| Compound | Space group | Theory | Result |
|---|---|---|---|
| calcium titanium osmium oxide (CaTiOsO$_{6}$) | C2 | DFT-r2SCAN | absolute local spin moment on Os including SOC 0.78 μB |
| W$_{2}$Co$_{3}$Si Laves phase | - | DFT-r2SCAN | absolute local spin moment on Co including SOC 0.25 μB; total spin magnetization with SOC 0.85 μB per formula unit |
| LiNpICl4 | C2/m | r2SCAN+U | absolute local spin moment on Np including SOC 2.74 μB |
| strontium manganese iridium germanide (Sr$_{2}$MnIr$_{4}$Ge$_{3}$) | P$\bar{4}$m2 | DFT-r2SCAN | absolute local spin moment on Mn including SOC 3.68 μB |
| Sr$_{6}$Pt(CN$_{2}$)$_{2}$N$_{3}$ | P2$_{1}$2$_{1}$2 | DFT-r2SCAN | absolute local spin moment on Pt including SOC 0.26 μB |
| thallium lead neptunium bromide (TlPb$_{2}$NpBr$_{8}$) | P2/m | r2SCAN+U | absolute local spin moment on Np including SOC 3.65 μB; total spin magnetization with SOC 3.88 μB per formula unit |
| RuPd2Pt8 | C2/m | DFT-r2SCAN | absolute local spin moment on Ru including SOC 1.57 μB; absolute local spin moment on Pd including SOC 0.19 μB; absolute local spin moment on Pt including SOC 0.24 μB; total spin magnetization with SOC 3.81 μB per formula unit |
| bismuth iridium oxide (Bi$_{2}$IrO$_{6}$) | Pc | DFT-r2SCAN | absolute local spin moment on Ir including SOC 0.69 μB |
| BaLaPuO6 | P-31c | r2SCAN+U | absolute local spin moment on Pu including SOC 1.13 μB; total spin magnetization with SOC 0.96 μB per formula unit |
| rubidium actinium neptunium sulfide (Rb$_{3}$AcNp$_{2}$S$_{6}$) | C2/m | r2SCAN+rVV10 | absolute local spin moment on Np including SOC 3.53 μB; total spin magnetization with SOC 7.74 μB per formula unit |
| MnSbO4 | Pbcn | r2SCAN+U | absolute local spin moment on Mn including SOC 3.39 μB; total spin magnetization with SOC 4.00 μB per formula unit |
| CsCl-type NpAs | Pm-3m | DFT-r2SCAN | absolute local spin moment on Np including SOC 3.59 μB; absolute local spin moment on As including SOC 0.23 μB; total spin magnetization with SOC 3.87 μB per formula unit |
| Hf4CoPdP2 | Pm | DFT-r2SCAN | absolute local spin moment on Co including SOC 0.67 μB |
| protactinium plutonium oxide (PaPuO$_{4}$) | I4$_{1}$/amd | r2SCAN+U | absolute local spin moment on Pu including SOC 4.18 μB; total spin magnetization with SOC 4.82 μB per formula unit |
| Ce-Co-Os compound CeCoOs | Imma | DFT-r2SCAN | absolute local spin moment on Ce including SOC 0.55 μB; absolute local spin moment on Co including SOC 1.48 μB; absolute local spin moment on Os including SOC 0.19 μB; total spin magnetization with SOC 0.80 μB per formula unit |
| Rb2TlFeO4 | I-4, #82 | r2SCAN+U | absolute local spin moment on Fe including SOC 3.74 μB |